DFT results

1. Mn7AuN2 [P4/mmm]: r²SCAN cell volume V 127.6 Å³, number of formula units Z 1
2. ScPt6Ga [P4/mmm]: r²SCAN conventional cell volume (Z = 1) 122.7 Å³
3. ScGeIO₆ [P312]: r²SCAN (remark: doubtful: the cell's symmetry or starting geometry may have kept it from a lower structure) volume of the unit cell (9 atoms) 117.3 Å³
4. Al₆Ge₅ [R3̄c]: MACE-MPA-0 (machine-learned potential) volume of the unit cell (hexagonal axes, Z = 6) 1367 Å³, volume per atom 20.71 Å³
5. Ag2SbTe2Se [Cmc21]: r²SCAN cell volume V 738.8 Å³, number of formula units Z 4
6. NbSi [P213]: GGA-PBEsol unit-cell volume 125.9 Å³, number of atoms in the cell 8, volume per atom 15.73 Å³
7. zinc-blende AlAs [F-43m]: GGA-PBE unit cell volume 188.7 Å³, number of formula units Z 4
8. Y₂HfC₃ [C2/m]: r²SCAN unit cell volume 179.1 Å³, number of atoms in the cell 12, volume per atom 14.93 Å³
9. Hf₂Zr₂NbN₅ [I4/mmm]: GGA-PBE cell volume V (20 atoms) 233.7 Å³
10. Si4SnGe3 [Pm]: GGA-PBE conventional cell volume 187.0 Å³, number of formula units Z 1, volume per atom 23.38 Å³
11. Ti₅AuGa₄ [P4/mmm]: r²SCAN unit-cell volume 157.2 Å³, number of atoms in the cell 10, volume per atom 15.72 Å³
12. Cs₂PbVCl₆ [Fm3̄m]: GGA-PBE unit-cell volume 1248 Å³, number of atoms in the cell 40
13. WPt5 [P-62m]: r²SCAN conventional cell volume 91.56 Å³, number of formula units Z 1, volume per atom 15.26 Å³
14. MnIn₂Br₄ [Fddd]: r2SCAN+U+rVV10 conventional cell volume 2018 Å³, number of formula units Z 8
15. K₂BaO₂ [C2/c]: HSE volume of the conventional unit cell 481.6 Å³, number of formula units Z 4
16. Fe2Al [P-3m1]: r²SCAN volume of the conventional unit cell (Z = 1) 36.96 Å³, volume per atom 12.32 Å³
17. V6CoNi [Pm-3]: GGA-PBEsol unit cell volume (Z = 1) 97.10 Å³, volume per atom 12.14 Å³
18. NaY₂InSe₄ [C2/m]: r2SCAN+rVV10 cell volume V 429.3 Å³, number of formula units Z 2
19. In₃GaAlN₅ [R3m]: HSE unit cell volume (hexagonal axes) 407.7 Å³, number of atoms in the cell 30
20. CdZn₅S₄Se₂ [P3m1]: Stillinger-Weber (force field) unit-cell volume 259.3 Å³, number of formula units Z 1
21. In₂Ga₂Al₃P₇ [R3m]: GGA-PBEsol cell volume (hexagonal axes, 42 atoms) 912.0 Å³
22. Ba₂ZnSn [Fm3̄m]: GGA-PBEsol unit cell volume 556.2 Å³, number of atoms in the cell 16
23. β-GaO(OH): r²SCAN volume of the unit cell 63.28 Å³, number of formula units Z 2
24. Cd₂SbBr [P3m1]: SevenNet-0 (machine-learned potential) volume of the unit cell (Z = 1) 144.8 Å³